{"compound": "Ca-Au-Ga compound Ca2Au2Ga", "space_group": "C2/m", "method": "r²SCAN", "density of states at the Fermi level with spin-orbit coupling [per eV per atom]": 0.55}
{"compound": "Cu-Au-Al compound Cu5Au4Al", "space_group": "P-1", "method": "r²SCAN", "density of states at the Fermi level with spin-orbit coupling [per eV per atom]": 0.29}